formula  symmetry  method  result  experiment
C$_2$H$_{14}$B$_2$N$_2$  No. 14  r2SCAN+rVV10  rate of change of the band gap with pressure 74.8 meV/GPa; calculated band-gap deformation potential dE_g/d ln V -0.74 eV; calculated volume deformation potential of the minimum direct band gap -0.65 eV; K 9.8 GPa  -
C11H10AgN3O3  P2/c  r2SCAN+rVV10  rate of change of the band gap with pressure -122 meV/GPa; calculated band-gap deformation potential dE_g/d ln V 2.15 eV; calculated volume deformation potential of the minimum direct band gap 2.09 eV; K 17.6 GPa  -
Mg$_2$InWO$_6$  No. 1  r2SCAN+U  rate of change of the band gap with pressure 0.6 meV/GPa; calculated band-gap deformation potential dE_g/d ln V -0.11 eV; calculated volume deformation potential of the minimum direct band gap 0.23 eV; d ln μ/d ln V of the magnetic moment μ 0.14; K 167 GPa  -
C$_6$H$_{12}$CuN$_2$O$_8$  No. 43  r2SCAN+rVV10  rate of change of the band gap with pressure -75.9 meV/GPa; calculated band-gap deformation potential dE_g/d ln V 2.01 eV; calculated volume deformation potential of the minimum direct band gap 2.01 eV; K 26.5 GPa  -
Tl$_2$HgSiSe$_4$  No. 121  r2SCAN+rVV10  rate of change of the band gap with pressure -83.4 meV/GPa; calculated band-gap deformation potential dE_g/d ln V 2.70 eV; calculated volume deformation potential of the minimum direct band gap 2.70 eV; K 32.4 GPa  -
CuScSnTe2Se  Cmcm  DFT (r2SCAN)  rate of change of the band gap with pressure -23.6 meV/GPa; calculated band-gap deformation potential dE_g/d ln V 1.25 eV; calculated volume deformation potential of the minimum direct band gap 0.85 eV; K 53.0 GPa  -
Mn5VO12  C2/m  r2SCAN+U+rVV10  rate of change of the band gap with pressure -3.5 meV/GPa; calculated band-gap deformation potential dE_g/d ln V 0.15 eV; d ln μ/d ln V of the magnetic moment μ 0.10; K 44.2 GPa  -
PbZr$_3$O$_4$F$_6$  No. 225  DFT (r2SCAN)  rate of change of the band gap with pressure -16.5 meV/GPa; calculated band-gap deformation potential dE_g/d ln V 2.87 eV; calculated volume deformation potential of the minimum direct band gap -0.04 eV; K 175 GPa  -
C24H26N2O14Zn2  P-1  r2SCAN+rVV10  rate of change of the band gap with pressure 10.4 meV/GPa; calculated band-gap deformation potential dE_g/d ln V -0.23 eV; calculated volume deformation potential of the minimum direct band gap -0.68 eV; K 22.2 GPa  -
Sr2MgMoO6  Fm-3m  DFT (r2SCAN)  rate of change of the band gap with pressure 7.6 meV/GPa; calculated band-gap deformation potential dE_g/d ln V -1.10 eV; calculated volume deformation potential of the minimum direct band gap -1.24 eV; K 144 GPa  -
Na$_2$TiSi$_4$O$_{11}$  No. 87  DFT (r2SCAN)  rate of change of the band gap with pressure 49.1 meV/GPa; calculated band-gap deformation potential dE_g/d ln V -3.10 eV; calculated volume deformation potential of the minimum direct band gap -3.10 eV; K 63.1 GPa  -
HgZrF$_6$  No. 225  DFT (r2SCAN)  rate of change of the band gap with pressure 49.5 meV/GPa; calculated band-gap deformation potential dE_g/d ln V -3.51 eV; calculated volume deformation potential of the minimum direct band gap -3.42 eV; K 70.9 GPa  -
chalcopyrite-type zinc tin phosphide  -  DFT (r2SCAN)  rate of change of the band gap with pressure 69.7 meV/GPa; calculated band-gap deformation potential dE_g/d ln V -5.14 eV; calculated volume deformation potential of the minimum direct band gap -5.14 eV; K 73.7 GPa  pressure slope of the gap 75 meV/GPa (chalcopyrite, 300 K, absorption), bulk modulus 69.4 GPa (chalcopyrite, 298 K)
Cu$_2$InAlSe$_4$  No. 82  DFT (r2SCAN)  rate of change of the band gap with pressure 59.4 meV/GPa; calculated band-gap deformation potential dE_g/d ln V -3.94 eV; calculated volume deformation potential of the minimum direct band gap -3.94 eV; K 66.3 GPa  -
C$_{18}$H$_{16}$N$_2$  No. 2  r2SCAN+rVV10  rate of change of the band gap with pressure -132 meV/GPa; calculated band-gap deformation potential dE_g/d ln V 1.63 eV; calculated volume deformation potential of the minimum direct band gap 0.98 eV; K 12.4 GPa  -
VTe4O12  P1  DFT (r2SCAN)  rate of change of the band gap with pressure 11.0 meV/GPa; calculated band-gap deformation potential dE_g/d ln V -0.62 eV; calculated volume deformation potential of the minimum direct band gap -0.84 eV; d ln μ/d ln V of the magnetic moment μ 0.07; K 56.9 GPa  -
hafnium pentatelluride (HfTe$_5$)  No. 8  r2SCAN+rVV10  rate of change of the band gap with pressure -115 meV/GPa; calculated band-gap deformation potential dE_g/d ln V 2.30 eV; calculated volume deformation potential of the minimum direct band gap -0.05 eV; K 20.0 GPa  -
Sr$_4$RhO$_6$  No. 167  DFT (r2SCAN)  rate of change of the band gap with pressure -11.3 meV/GPa; calculated band-gap deformation potential dE_g/d ln V 1.17 eV; calculated volume deformation potential of the minimum direct band gap 0.91 eV; d ln μ/d ln V of the magnetic moment μ 0.13; K 104 GPa  -
PtSe  No. 131  DFT (r2SCAN)  rate of change of the band gap with pressure 9.6 meV/GPa; calculated band-gap deformation potential dE_g/d ln V -1.06 eV; calculated volume deformation potential of the minimum direct band gap -2.14 eV; K 110 GPa  -
Mg$_{30}$CdZnO$_{32}$  No. 123  DFT (r2SCAN)  rate of change of the band gap with pressure 46.6 meV/GPa; calculated band-gap deformation potential dE_g/d ln V -7.76 eV; K 166 GPa  -
chalcopyrite lithium gallium telluride  -  r2SCAN+rVV10  rate of change of the band gap with pressure -39.9 meV/GPa; calculated band-gap deformation potential dE_g/d ln V 1.26 eV; calculated volume deformation potential of the minimum direct band gap -3.47 eV; K 31.5 GPa  -
Cs3(B12H12)I  R-3m  DFT (r2SCAN)  rate of change of the band gap with pressure 114 meV/GPa; calculated band-gap deformation potential dE_g/d ln V -1.47 eV; calculated volume deformation potential of the minimum direct band gap -1.59 eV; K 12.9 GPa  -
C20H12N2O2  P-1  r2SCAN+rVV10  rate of change of the band gap with pressure -105 meV/GPa; calculated band-gap deformation potential dE_g/d ln V 1.36 eV; calculated volume deformation potential of the minimum direct band gap 1.20 eV; K 13.0 GPa  -
aluminium tantalate (AlTaO$_4$)  No. 109  DFT (r2SCAN)  rate of change of the band gap with pressure 1.4 meV/GPa; calculated band-gap deformation potential dE_g/d ln V -0.34 eV; calculated volume deformation potential of the minimum direct band gap -0.34 eV; K 236 GPa  -